Calculated properties

When BiI3 (R-3) is measured, the formation enthalpy is -151 kJ/mol, or -0.391 eV/atom (298 K). rhombohedral bismuth triiodide (R-3) was studied in HSE06+D3, where its ΔE_f equals -0.47 eV/atom. MnFeB (P-1) was studied in r2SCAN, where its ΔE_f equals -0.23 eV/atom.